Co2La2NiRh (No. 12)
functional: PBEsol
bulk modulus: 123 GPa